Computed values

compound & theory & remark & energy of formation per atom [eV per atom] \\
\hline
a-AsSbS (atomic ratio As:Sb:S = 51:9:40) & r2SCAN+D3 & a learned potential made the glass & -0.023 \\
amorphous Si17Se68.1Te14.9 & r2SCAN+D3 & a learned potential made the glass & -0.169 \\
a-Si–Al–Sr–O (20.6 at.% Si, 11.8 at.% Al, 4.4 at.% Sr and 63.2 at.% O) & r2SCAN & a learned potential made the glass & -3.048 \\